Simulation summary

We ran r²SCAN+rVV10 on monoclinic CdTeI (C2/m) and found that its G-modulus is 7 GPa and its Young's modulus E is 19 GPa.